We ran r2SCAN on Sc2Pt2Zn3 in C2/m and found that its mean Bader charge (Sc) is 1.64 e, its mean Bader charge (Pt) is -1.67 e and its mean Bader charge (Zn) is 0.02 e.
When the Ca-Pd-Ga compound Ca₂PdGa₅ in Cmcm, no. 63 is calculated with r2SCAN, the mean Bader charge (Ca) is 1.39 e, the mean Bader charge (Pd) is -1.12 e and the mean Bader charge (Ga) is -0.33 e.
We ran r2SCAN+rVV10 on the sodium silver gallium chloride NaAgGaCl₅ in C2/c, no. 15 and found that its mean Bader charge (Na) is 0.88 e, its mean Bader charge (Ag) is 0.61 e, its mean Bader charge (Ga) is 1.65 e and its mean Bader charge (Cl) is -0.63 e.
We ran r2SCAN+U on TlHgUBr6 in P-31c and found that its mean Bader charge (Tl) is 0.75 e, its mean Bader charge (Hg) is 0.09 e, its mean Bader charge (U) is 2.28 e and its mean Bader charge (Br) is -0.52 e.